{"formula": "Fe2 Ni1 Ta6", "sg": "I4/mcm", "xc": "DFT (r2SCAN)", "density ρ [g/cm3]": 14.94, "energy relative to competing phases [meV atom⁻¹]": 48, "E_coh [eV/atom]": 6.94, "density of states at the Fermi level [per eV per atom]": 0.76}